Q: What does r2SCAN+rVV10 give for SrCa2Sb2 (P-3m1, trigonal)?
A: The phonon free energy at 50 K is 22 meV atom⁻¹, the phonon free energy at 100 K is 16 meV atom⁻¹, the phonon free energy at 200 K is -10 meV atom⁻¹, the phonon free energy at 298 K is -47 meV atom⁻¹, the phonon free energy at 600 K is -205 meV atom⁻¹ and the phonon free energy at 1000 K is -474 meV atom⁻¹.

Task: estimate the r2SCAN result for YNi2Al3 (P6/mmm).
Answer: phonon free energy at 50 K 41 meV atom⁻¹, phonon free energy at 100 K 39 meV atom⁻¹, phonon free energy at 200 K 26 meV atom⁻¹, phonon free energy at 298 K 4 meV atom⁻¹, phonon free energy at 600 K -107 meV atom⁻¹ and phonon free energy at 1000 K -313 meV atom⁻¹